DFT results

| Crystal | Space group | Case | Theory | Remark | Result |
|---|---|---|---|---|---|
| Nb2VC2 | R-3m | (01-15) surface | r2SCAN | - | work function φ 4.27 eV |
| orthorhombic PrYbS3 | No. 63 | at 300 K | r2SCAN | - | phonon frequency below which 50% of the heat is carried for a grain size of 100 nm 64 cm-1; phonon frequency below which 90% of the heat is carried for a grain size of 100 nm 140 cm-1 |
| hexagonal Hf2CrB6 | No. 191 | - | PBEsol | - | unit-cell edge length a 5.317 angstrom; c-axis lattice parameter 3.348 angstrom; volumetric mass density 9.600 g cm⁻³; ⟨dNN⟩ 1.976 angstrom; min. internuclear distance 1.745 angstrom |
| α-quartz silica | - | Al_Si-As_Si | HSE06 | shallow levels aren't counted | highest stable charge state 1 e; minimum stable charge -2 e |
| Li4SrCu3F12 | Im-3 | - | r2SCAN+U | - | valence band edge splitting ΔEv between spin channels 0.31 eV; opposite-spin conduction band edge above the CBM 2.84 eV |
| orthorhombic CoPSe (cobalt phosphoselenide) | No. 61 | (010) face, Se-terminated, with CoP beneath | r2SCAN | - | surface relaxation Δz of the outer Se atoms (relative to the slab center, outward positive) 0.03 angstrom |
| orthorhombic TiB (titanium monoboride) | No. 62 | (100) face, Ti-terminated, with B beneath | r2SCAN | - | surface relaxation Δz of the outer Ti atoms (relative to the slab center, outward positive) -0.17 angstrom |
| orthorhombic YGe2 | No. 65 | - | r2SCAN | - | n(Y 4d) per atom summed over filled states 2.2; centre of gravity of the occupied Y 4d states with respect to the Fermi energy -2.69 eV; n(Ge 4s) per atom summed over filled states 1.4; centre of gravity of the occupied Ge 4s states with respect to the Fermi energy -8.68 eV; n(Ge 4p) per atom summed over filled states 2.8; centre of gravity of the occupied Ge 4p states with respect to the Fermi energy -3.27 eV |
| tetragonal Be4CdTe5 | No. 119 | -0.8% uniaxial strain along [001] | PET-OMat-S (machine-learned potential) | - | lowest zone-centre optic mode frequency (negative when imaginary) 42.10 cm-1 |
| orthorhombic LiNiSbO4 | No. 74 | start: r²SCAN | spin-polarised G0W0 from r2SCAN (with r2SCAN+U's spin-orbit coupling added) | - | QP gap Eg (G0W0/r2SCAN, with spin-orbit interaction) 3.34 eV; exchange splitting of the conduction band edge from G0W0 on top of r2SCAN including spin-orbit coupling 0.00 eV; E(lowest empty d) − E_CBM (G₀W₀/r²SCAN + SOC) 1.62 eV |
| orthorhombic Y2Mo3O12 (yttrium molybdate) | No. 32 | V_O defect, site 4c at 0.01 0.37 0.43 | r2SCAN with HSE06 band edges | further charges may be stable | full width at half maximum of the emission band at room temperature for hole capture at charge +1 0.73 eV |
| monoclinic Sc2GeTe4 | No. 12 | Mg_Sc defect | HSE06 | - | (-/0) level relative to the valence band maximum 0.00 eV; (-/0) level's depth below the conduction band minimum 0.80 eV |